Q: What does r2SCAN give for Ga₅Ba₂Ge₃ [P4̄m2, No. 115]?
A: The distance to the convex hull is 82 meV per atom, the cohesive energy (E_coh) is 3.40 eV per atom, the density of states at the Fermi level is 0.25 per eV per atom, the band value of the electronic specific heat coefficient is 5.9 mJ/(mol K²) and the calculated density is 6.09 g/cm3.